First-principles data

1. PtS2 [Pbca]: r2SCAN+rVV10 ΔE_hull 76 meV/atom, E_coh per atom 4.46 eV/atom, ρ_calc 7.19 g/cc, DFT+SOC formation energy -0.345 eV/atom; vs measured: PtS2 (P-3m1): cohesive energy = 4.25 eV per atom (heats of formation), formation enthalpy = -0.3759 eV/atom; PtS2 (hexagonal, P-3m1): density = 7.66 g/cm³ (powder)
2. K2F13 [P-1]: r2SCAN meta-GGA ΔE_hull 50 meV/atom, E_coh per atom 1.69 eV/atom, ρ_calc 2.25 g/cc
3. AlCdNaF6 [Pnma]: r2SCAN meta-GGA ΔE_hull 0.0 meV/atom, E_coh per atom 4.47 eV/atom, ρ_calc 4.09 g/cc
4. LiNaS [Pnma]: r2SCAN meta-GGA ΔE_hull 0.0 meV/atom, E_coh per atom 3.27 eV/atom, ρ_calc 2.02 g/cc
5. C2HAgN4O2 [P21/c]: r2SCAN+rVV10 ΔE_hull 549 meV/atom, E_coh per atom 4.54 eV/atom, ρ_calc 3.38 g/cc
6. LiMnFeF6 [P321]: r2SCAN+U ΔE_hull 12 meV/atom, ρ_calc 3.72 g/cc
7. RuLa7Cl12 [R-3]: r2SCAN+rVV10 ΔE_hull 88 meV/atom, E_coh per atom 4.90 eV/atom, ρ_calc 3.95 g/cc
8. PuAgNaBr6 [P-31c]: r2SCAN+rVV10 ΔE_hull 10 meV/atom, E_coh per atom 3.25 eV/atom, ρ_calc 5.23 g/cc, DFT+SOC formation energy -1.379 eV/atom
9. C4H12AlN [P21/c]: r2SCAN+rVV10 ΔE_hull 216 meV/atom, E_coh per atom 3.93 eV/atom, ρ_calc 1.06 g/cc
10. Rb3Tm2BiTe6 [C2/m]: r2SCAN+rVV10 (remark: 4f levels left out) ΔE_hull 1 meV/atom, ρ_calc 5.92 g/cc
11. Bi2GeO5 [C2/c]: r2SCAN meta-GGA ΔE_hull 51 meV/atom, E_coh per atom 4.32 eV/atom, ρ_calc 7.52 g/cc, DFT+SOC formation energy -1.363 eV/atom
12. Ag5IO6 [R-3c]: r2SCAN meta-GGA ΔE_hull 0.0 meV/atom, E_coh per atom 2.99 eV/atom, ρ_calc 7.74 g/cc, DFT+SOC formation energy -0.255 eV/atom
13. CuAg3S2 [I41/a]: r2SCAN meta-GGA ΔE_hull 13 meV/atom, E_coh per atom 3.22 eV/atom, ρ_calc 6.50 g/cc; vs measured: CuAg3S2 (jalpaite, I41/amd): density = 6.93 g/cm³
14. BeKF3 [P212121]: r2SCAN meta-GGA ΔE_hull 0.0 meV/atom, E_coh per atom 4.84 eV/atom, ρ_calc 2.40 g/cc
15. PbKRb2Br6 [P21/c]: r2SCAN+rVV10 ΔE_hull 58 meV/atom, E_coh per atom 2.94 eV/atom, ρ_calc 4.02 g/cc, DFT+SOC formation energy -1.454 eV/atom
16. BiSrBS4 [P21/m]: r2SCAN meta-GGA ΔE_hull 40 meV/atom, E_coh per atom 4.18 eV/atom, ρ_calc 4.71 g/cc, DFT+SOC formation energy -0.973 eV/atom